{"compound": "Rb2PmUTe4", "space_group": "P2/m, monoclinic", "method": "r2SCAN+rVV10", "remark": "4f levels left out", "E_above_hull [meV/atom]": 0.0, "crystallographic density Dx [g/cc]": 5.70, "non-4f contribution to the total magnetic moment [μB per formula unit]": 3}
{"compound": "Tb5Ni2In4", "space_group": "Pbam, orthorhombic", "method": "r2SCAN", "orbital-resolved DOS at EF for Tb 5d (eV⁻¹ per Tb atom)": 0.84, "orbital-resolved DOS at EF for Ni 3d (eV⁻¹ per Ni atom)": 0.29, "orbital-resolved DOS at EF for In 5s (eV⁻¹ per In atom)": 0.030, "orbital-resolved DOS at EF for In 5p (eV⁻¹ per In atom)": 0.39}
{"compound": "BaCrSe3", "space_group": "C2221, orthorhombic", "method": "r2SCAN+rVV10", "magnitude of the Cr quadrupole coupling constant [MHz]": 7.88, "highest NQR transition frequency for Cr [MHz]": 4.14}
{"compound": "Sr2Rh4InAs3", "space_group": "P-4m2, tetragonal", "method": "r2SCAN", "magnitude of the In quadrupole coupling constant [MHz]": 179, "highest NQR transition frequency for In [MHz]": 29.8}
{"compound": "stannite Cu2ZnSiTe4", "system": "pressure: 6 GPa", "method": "r2SCAN", "lowest zone-center optical phonon frequency (negative if imaginary) [1/cm]": 47.95}
{"compound": "ScNbNi2Sn2", "space_group": "R3m", "system": "at 600 K", "method": "r2SCAN", "intragranular κ_lat along the a axis (grain size 100 nm) [W/mK]": 4.3, "grain-interior phonon thermal conductivity parallel to b at 100 nm grain size [W/mK]": 4.3, "lattice thermal conductivity along the c axis within a single 100 nm grain [W/mK]": 3.6}
{"compound": "Mg2Rh3O8", "space_group": "C2/m, monoclinic", "method": "r2SCAN", "orbital-resolved DOS at EF for Rh 4d (eV⁻¹ per Rh atom)": 0.90, "orbital-resolved DOS at EF for O 2p (eV⁻¹ per O atom)": 0.23}
{"compound": "V3Mn5Si16", "space_group": "P222, orthorhombic", "method": "r2SCAN", "formation enthalpy [eV per atom]": -0.2}
{"compound": "RbTlAu2S2", "space_group": "Amm2", "method": "r2SCAN+rVV10 shifted to the HSE06 gap", "zero-frequency electronic refractive index": 2.53, "high-frequency relative permittivity": 6.39, "refractive index at 589 nm": 2.79, "Δn(λ → ∞)": 0.319, "double refraction for 589 nm light": 0.332, "threshold energy for direct absorption of 1 per micrometer [eV]": 2.08}
{"compound": "Pt2Al3", "space_group": "P-3m1, trigonal", "method": "vdW-DF3-opt1", "density of states N(E) averaged over approximately EF ± 0.2 eV [states/eV per atom]": 0.173}
{"compound": "Ca2B2O5", "space_group": "P21/c, monoclinic", "method": "r2SCAN", "elastic modulus c11 [GPa]": 119, "elastic modulus c12 [GPa]": 54.0, "elastic modulus c13 [GPa]": 64.2, "elastic modulus c22 [GPa]": 196, "elastic modulus c23 [GPa]": 63.6, "elastic modulus c33 [GPa]": 162}
{"compound": "NaCoIO6", "space_group": "P312, trigonal", "method": "HSE06", "computed electronic band gap [eV]": 3.0}